GaP, complex of an O atom occupying a P lattice site and an O atom occupying a P lattice site (O_P–O_P) by r2SCAN -> binding energy ((O_P–O_P)²⁺ formed from O_P⁺ + O_P⁺, positive means attraction) -0.01 eV, binding energy ((O_P–O_P)²⁻ formed from O_P⁻ + O_P⁻, positive means attraction) 0.24 eV
BaO6PtTe in P312 by AM05 -> direction-averaged optical dielectric constant 4.314, mean long-wavelength refractive index 2.077, optical anisotropy Δn (ne − no) -0.376
In2O16Rb2Te6 in P-1, O self-interstitial (O_i), at the chemical potential limit most favorable to the defect by r2SCAN with HSE06 band edges (remark: further charges may be stable) -> defect formation enthalpy with the Fermi energy at midgap 1.76 eV
tetragonal Zr3GeO8(101)/hexagonal GaN(11-20) interface, fit 2 by r2SCAN+rVV10 -> interfacial work of separation 1.97 J m⁻², shortest nearest-neighbor distance across the interface 1.88 angstrom, interface dipole Δ 0.118 eV
1T-HfTe2 in P-3m1, +2.4% shear strain between [11-20] and [0001] by rev-vdW-DF2 -> theoretical electronic band gap 0.00 eV
CuNiRhSb in F-43m by r2SCAN -> minimum Ni–Cu interatomic distance 2.63 angstrom, minimum Ni–Sb interatomic distance 2.63 angstrom, minimum Rh–Cu interatomic distance 2.63 angstrom
Cs4H10Mg3 in Cmce by HSE06 -> theoretical min. direct gap 4.41 eV, theoretical band gap with SOC 4.27 eV
MoGeSi in C2/m by PBEsol -> frequency of the lowest Γ-point optical mode (negative values denote imaginary frequencies) 166.9 cm^-1, electron-phonon mass enhancement parameter λ 0.097, 300 K electron mean free path 28.60 nm
As4Ga2HgSn in I-42m by r2SCAN -> crystal density 6.174 g/cm3, nearest-neighbor distance averaged over all atoms 2.518 angstrom, a 5.883 angstrom, c 11.79 angstrom, average Hg-site bond length (4 nearest neighbors) 2.620 angstrom
In2Pd8Se in P4/mmm by r2SCAN -> Pd 4d partial density of states at the Fermi level per eV per Pd atom 0.22, In 5s partial density of states at the Fermi level per eV per In atom 0.11, In 5p partial density of states at the Fermi level per eV per In atom 0.086, Se 4p partial density of states at the Fermi level per eV per Se atom 0.46
AuCuZn2(1 0 0) slab in Pmmn, t_film = 8.8 Å by r2SCAN+D3(BJ)-ATM (remark: doubtful) -> mean density of states in a window of roughly ±0.2 eV centred on EF 0.375 states/eV per atom
AgC2Li2O6 in P-1 by r2SCAN -> E above hull 9 meV atom⁻¹, cohesive energy (E_coh) 5.00 eV per atom, crystal density 3.39 g/cm3
Au2O(SeO3)2 in Pba2, electrons by HSE06 with spin–orbit coupling -> thermopower at 600 K for a doping level of 1e+18 cm⁻³ -602 uV/K, thermopower at 600 K for a doping level of 1e+19 cm⁻³ -405 uV/K, thermopower at 600 K for a doping level of 1e+20 cm⁻³ -217 uV/K, thermopower at 600 K for a doping level of 1e+21 cm⁻³ -80 uV/K
CoPd4Ti5 in Pmm2 by r2SCAN -> mean Bader charge on titanium atoms 1.26 e, mean Bader charge on cobalt atoms -1.02 e, mean Bader charge on palladium atoms -1.31 e
ordered HfPtZn0.25Cd0.75 in P-1 by r2SCAN -> average distance from Cd to its 12 nearest neighbors 2.984 angstrom
Mg2Sc3Pd4 in P-3m1, (0001) surface, 8.7 Å film by HISS -> work function Φ 2.93 eV
PdSc2Se in Cmcm by r2SCAN -> minimum Sc–Se interatomic distance 2.72 angstrom, minimum Sc–Pd interatomic distance 2.73 angstrom
BaO6RuSn in P-31c by r2SCAN -> Weiss temperature -65 K
Ag2Au8Zn in C2/m by r2SCAN -> CIE L* 91, color coordinate a* 1, colour coordinate b* 33, C* value in CIELAB color space 33
Hf2N3W2 in Imm2, biaxially strained by -3% in the (010) plane, cell otherwise fixed by r2SCAN -> nearest-neighbor distance averaged over all atoms 2.108 angstrom, minimum first-shell coordination distance d_min of W 2.088 angstrom, first-shell W bond distance (max.) 2.240 angstrom
Al3As2Sb in P31m by PBEsol -> cell volume per atom 24.9 A^3/atom
Cu2Ga2TeS3 in C2, F on S's site, site 4c at 0.25 0.28 0.75 by r2SCAN with HSE06 band edges -> transition level (+/-) above Ev 1.22 eV, transition level (+/-) below Ec 0.55 eV
LaPtSnSi in Cmcm by optB86b-vdW -> E_form -0.99 eV per atom
TlHCO2 in Pnna, Pb on Tl's site by HSE06 -> donor level (+/0) above Ev 3.56 eV, donor level (+/0) below Ec 0.85 eV, acceptor level (0/-) above Ev 3.66 eV, acceptor level (0/-) below Ec 0.75 eV
glassy Ge–Se–S (28 at.% Ge, 53 at.% Se and 19 at.% S) by r2SCAN+rVV10 (remark: a learned potential made the glass) -> specific heat capacity in the harmonic approximation at 500 K 0.355 J g⁻¹ K⁻¹, specific heat capacity in the harmonic approximation at 600 K 0.358 J g⁻¹ K⁻¹
BaCu3S3 in R-3 by r2SCAN -> optical reflectivity R at 450 nm 27 %, optical reflectivity R at 550 nm 19 %, optical reflectivity R at 633 nm 16 %, optical reflectivity R at 650 nm 16 %
AgInTe2 in P-4m2, conduction-band electrons by HSE06 with spin–orbit coupling -> (S²σ/τ)_max at T = 300 K subject to abs(S) ≥ 100 μV/K 0.95 ×10¹⁰ W/(m K² s), (S²σ/τ)_max at T = 600 K subject to abs(S) ≥ 100 μV/K 9.3 ×10¹⁰ W/(m K² s)
F6HfLi2 in P-31m by r2SCAN -> energy separation between the two highest valence bands 0.00 eV
MgO6P2 in C2/c, Cu atom occupying a Mg lattice site (Cu_Mg), 4c site (0.25, 0.25, 0), most favorable growth conditions for this defect by r2SCAN with HSE06 band edges -> E_f(q = -1, EF = E_VBM) 4.86 eV
La3ZnAlS7 in P63, holes by r2SCAN with spin–orbit coupling -> thermopower at 600 K for a doping level of 1e+18 cm⁻³ 661 uV/K, thermopower at 600 K for a doping level of 1e+19 cm⁻³ 464 uV/K, thermopower at 600 K for a doping level of 1e+20 cm⁻³ 271 uV/K, thermopower at 600 K for a doping level of 1e+21 cm⁻³ 106 uV/K
AsCaCl3Sr2 in P4/mmm by r2SCAN+rVV10 -> energy separation between the two highest valence bands 0.00 eV
C20H14ClN in P-1 by r2SCAN+rVV10 -> effective hole mass 28° away from the [101] direction 6.4 m_0, effective hole mass 21° away from the [10−1] direction 13 m_0